First-principles data

When CsMn2O3 (space group R-3m) is calculated with PBE+U, the unit cell volume (hexagonal axes) is 705.2 Å³, the number of atoms in the cell is 36 and the volume per atom is 19.59 Å³.
We ran DFT (r2SCAN) on Al7 Cu4 Ga1 Ni4 (space group P$\bar{4}$3m) and found that its unit cell volume is 196.2 Å³, its number of atoms in the cell is 16 and its volume per atom is 12.26 Å³.
We ran PET-OMat-S (machine-learned potential) on Ti3NiSi8 (space group Cmmm) and found that its unit cell volume (24 atoms) is 377.3 Å³.
We ran DFT (LDA) on Al4 S1 Se2 Te1 (space group P3m1) and found that its unit cell volume is 197.6 Å³, its number of formula units Z is 1 and its volume per atom is 24.70 Å³.